Computed values

Within MACE-MPA-0 (machine-learned potential), B5Ga2N6P (R3m) is found to have a conventional cell volume (hexagonal axes, 42 atoms) of 341.9 Å³.
AsNaZn (P4/nmm) was studied in r2SCAN+rVV10, where its volume of the conventional unit cell (6 atoms) equals 119.2 Å³ and its volume per atom equals 19.87 Å³.
C2MoSi2Ta3 (P3m1) was studied in MACE-MPA-0 (machine-learned potential), where its conventional cell volume equals 107.0 Å³ and its number of atoms in the cell equals 8.
Within r²SCAN, Bi12IrO24ScY2 (R-3) is found to have a cell volume V (hexagonal axes, Z = 3) of 1998 Å³.
N2Nb4SSn (P-6m2) was studied in PBEsol, where its conventional cell volume (Z = 1) equals 113.9 Å³.
Within r²SCAN, Sr3RuO5 (P4/mbm) is found to have a conventional cell volume (18 atoms) of 263.5 Å³.
Within rigid-ion Morse (force field), MgO3Si (R32) is found to have a unit cell volume (hexagonal axes, 30 atoms) of 273.1 Å³.
B5GaN3P3 (Amm2) was studied in GFN1-xTB (tight binding) (remark: doubtful: it relaxed to a cell whose proportions differ from the given one's by over 8%), where its conventional cell volume equals 310.3 Å³ and its number of atoms in the cell equals 24.
Al2PdPt8 (C2/m) was studied in r²SCAN, where its conventional cell volume (22 atoms) equals 328.3 Å³ and its volume per atom equals 14.92 Å³.
Within PBE+D3(BJ), B7P8Sb (Imm2) is found to have a unit-cell volume of 523.9 Å³ and a number of atoms in the cell of 32.
Ga5InN8Sc2 (P-42m) was studied in r²SCAN, where its unit-cell volume equals 201.5 Å³ and its number of atoms in the cell equals 16.
Cd3Se2Sn2Te3 (Imm2) was studied in PET-OMAD-S (machine-learned potential), where its cell volume V equals 529.5 Å³, its number of formula units Z equals 2 and its volume per atom equals 26.47 Å³.